{"compound": "La3SbAs2", "space_group": "No. 71", "method": "r2SCAN+rVV10", "mean Bader charge (La) [e]": 1.65, "mean Bader charge (Sb) [e]": -1.57, "mean Bader charge (As) [e]": -1.69}
{"compound": "MgNi4P2", "space_group": "No. 136", "method": "r²SCAN", "colour CIELAB (L*)": 78, "colour CIELAB (a*)": 0.00, "colour CIELAB (b*)": 12, "colour CIELAB (C*)": 12}